Computed values

Q: What does DFT (r2SCAN) give for CaMg₃Ni₂ (No. 191)?
A: The electrons per atom (filled shells, Ni 3d) is 9.2 and the band centre from the Fermi level (filled shells, Ni 3d) is -1.41 eV.

Task: estimate the DFT (r2SCAN) result for GeIrO₄ (No. 13).
Answer: magnetic moment 0.00 μB per atom

Task: estimate the DFT (r2SCAN) result for potassium disulfate (No. 15).
Answer: bulk modulus 27 GPa

Task: estimate the hybrid DFT (HSE06) result for bromine hopping between interstitial positions in indium sesquioxide (bixbyite, -1 charge state) (remark: In r2SCAN a form with the displaced host atom further from the guest, or the host further rearranged, lies up to 0.3 eV below the lowest compact form; this method missed its lab check).
Answer: migration barrier (in all three dimensions) 1.89 eV

Q: What does PET-OMat-S (machine-learned potential) give for V₆Ru₇ (No. 166) (-0.75% uniaxial strain along [0001])?
A: The volume is 13.6 Å³ per atom.

Q: What does DFT (r2SCAN) give for Ca6Zn5Si (Cmmm)?
A: The elastic constant (C11) is 81.4 GPa, the elastic constant (C12) is 8.4 GPa, the elastic constant (C13) is 28.7 GPa, the elastic constant (C22) is 80.5 GPa, the elastic constant (C23) is 26.7 GPa and the elastic constant (C33) is 63.4 GPa.

Q: What does DFT (r2SCAN) give for Ca₂Co₂Ge₂N (No. 12)?
A: The field gradient Vzz (Ca) is -0.87 ×10²¹ V/m², the field gradient's asymmetry (Ca) is 0.61, the quadrupole coupling size (Ca) is 0.861 MHz, the highest NQR line (Ca) is 0.177 MHz, the field gradient Vzz (Co) is 3.37 ×10²¹ V/m² and the field gradient's asymmetry (Co) is 0.66.

Q: What does r2SCAN+U give for vanadium(IV) oxide (No. 130)?
A: The mean phonon frequency (V) is 334 cm-1 and the mean phonon frequency (O) is 444 cm-1.

Task: estimate the r2SCAN+U result for K₂MoF₅ (No. 15).
Answer: energy above hull 0.0 meV/atom and density 3.18 g/cm³

Task: estimate the r2SCAN with spin–orbit coupling result for CdGa₄P₄S (No. 160).
Answer: undoped conductivity over relaxation time (a, 900 K) 0.00013 ×10¹⁸ per Ω m s and undoped conductivity over relaxation time (c, 900 K) 3.5e-05 ×10¹⁸ per Ω m s

Task: estimate the DFT (r2SCAN) result for Pd₂CuGa₈ (No. 12).
Answer: volume 17.0 Å³ per atom

Q: What does r2SCAN+rVV10 give for Fm-3m Pt(111) on Cmcm TaB(001), fit 4?
A: The work of separation is 5.34 J/m², the shortest distance across is 2.08 Å and the contact potential is 2.07 eV.